trigonal Hf$_{3}$Nb$_{2}$Te$_{10}$ (P$\bar{3}$m1, trigonal) was studied in PBE+D3(BJ), where its volume of the unit cell (Z = 1) equals 400.6 Å³. tetragonal Pt$_{8}$CuAg (P4/m, tetragonal) was studied in r²SCAN, where its volume of the unit cell equals 151.1 Å³, its number of atoms in the cell equals 10 and its volume per atom equals 15.11 Å³.